Computed values

Q: What does MS0 give for BaVAsO6 [P312]?
A: The volume of the unit cell is 125.0 Å³ and the number of formula units Z is 1.

Task: estimate the PBE+D3 result for monoclinic InAgP2O6 [No. 5].
Answer: unit cell volume 256.4 Å³, number of formula units Z 2 and volume per atom 12.82 Å³

Q: What does GFN1-xTB (tight binding) give for WCo3Si4 [R3]?
A: The unit-cell volume (hexagonal axes) is 311.7 Å³ and the number of atoms in the cell is 24.

Task: estimate the CHGNet 0.3.0 (machine-learned potential) result for rhombohedral Cd2SSe [No. 166].
Answer: cell volume V (hexagonal axes) 269.3 Å³ and number of atoms in the cell 12

Q: What does AM05 give for Cs2AgVS4 [Fddd]?
A: The unit cell volume is 2014 Å³ and the number of formula units Z is 8.

Task: estimate the GFN1-xTB (tight binding) result for c-boron monophosphide.
Answer: volume of the unit cell (8 atoms) 95.75 Å³ and volume per atom 11.97 Å³

Task: estimate the SevenNet-l3i5 (machine-learned potential) result for rhombohedral Hf2Zr3Rh [No. 166].
Answer: unit cell volume (hexagonal axes) 387.6 Å³, number of atoms in the cell 18 and volume per atom 21.53 Å³

Task: estimate the PBEsol result for tetragonal InBP2 [No. 115].
Answer: volume of the unit cell (4 atoms) 70.02 Å³

Task: estimate the PBEsol result for triclinic Ga3InO6 [No. 1].
Answer: conventional cell volume 115.8 Å³, number of formula units Z 1 and volume per atom 11.58 Å³

Task: estimate the LDA result for orthorhombic GeSi3 [No. 63].
Answer: volume of the unit cell 321.0 Å³ and number of atoms in the cell 16

Task: estimate the vdW-DF-C09 result for GaBNP [P3m1].
Answer: cell volume 52.06 Å³ and number of formula units Z 1

Q: What does PET-OMAD-S (machine-learned potential) give for rhombohedral Sr3Ca5Ni2S12 [No. 155]?
A: The conventional cell volume (hexagonal axes) is 1389 Å³ and the number of atoms in the cell is 66.

Q: What does r2SCAN give for orthorhombic potassium monoferrite [No. 61]?
A: The cell volume V (Z = 16) is 988.2 Å³.

Q: What does PBE0 give for tetragonal Mg3BeN2O [No. 123]?
A: The unit-cell volume is 71.35 Å³ and the number of formula units Z is 1.

Task: estimate the MACE-MPA-0 (machine-learned potential) result for monoclinic Zr4AgIn [No. 10].
Answer: cell volume (6 atoms) 132.3 Å³

Task: estimate the PBEsol result for monoclinic Ag3Co3Sn2 [No. 6].
Answer: unit cell volume (Z = 1) 121.4 Å³

Q: What does OFR2 give for tetragonal InGa2Ge [No. 123]?
A: The unit cell volume (Z = 1) is 79.16 Å³.

Q: What does r2SCAN give for LiCaFeF6 [P1]?
A: The volume of the unit cell is 115.6 Å³, the number of atoms in the cell is 9 and the volume per atom is 12.85 Å³.

Task: estimate the PBEsol result for tetragonal AgCuAl2Te4 [No. 121].
Answer: unit cell volume (Z = 2) 453.6 Å³ and volume per atom 28.35 Å³

Q: What does r2SCAN+rVV10 give for trigonal NaTl3Be2F8 [No. 164]?
A: The volume of the unit cell is 206.2 Å³ and the number of atoms in the cell is 14.

Q: What does PBE give for spinel ZnCr2S4 [Fd-3m]?
A: The cell volume (56 atoms) is 1010 Å³.

Q: What does PBE give for MgO2 [P6/mmm]?
A: The conventional cell volume is 29.91 Å³ and the number of atoms in the cell is 3.

Q: What does PBEsol give for tetragonal Nb3Fe [No. 123]?
A: The unit cell volume (Z = 1) is 62.16 Å³ and the volume per atom is 15.54 Å³.

Q: What does r2SCAN+rVV10 give for orthorhombic Nb4S5 [No. 36]?
A: The cell volume V is 617.8 Å³ and the number of atoms in the cell is 36.

Q: What does PET-MAD-S 1.6 (machine-learned potential) give for SiGe [I212121]?
A: The unit cell volume (16 atoms) is 342.4 Å³ and the volume per atom is 21.40 Å³.

Q: What does PBEsol give for monoclinic Si2CGe [No. 8]?
A: The conventional cell volume (Z = 6) is 361.5 Å³.

Task: estimate the PBEsol result for AuCu3-type ScIn3.
Answer: unit-cell volume (4 atoms) 88.43 Å³

Task: estimate the r2SCAN result for orthorhombic PtNi3Ge4 [No. 26].
Answer: cell volume 224.8 Å³ and number of atoms in the cell 16

Q: What does r2SCAN give for tetragonal Tm12Fe3In2 [No. 139]?
A: The conventional cell volume (34 atoms) is 867.0 Å³.

Q: What does LDA give for tetragonal TaIr5Al4 [No. 123]?
A: The unit-cell volume (10 atoms) is 135.2 Å³.

Task: estimate the r2SCAN result for tetragonal CuBS2 [No. 92].
Answer: cell volume (16 atoms) 236.2 Å³

Task: estimate the CHGNet 0.3.0 (machine-learned potential) result for orthorhombic carborundum [No. 44].
Answer: conventional cell volume 130.3 Å³ and number of formula units Z 6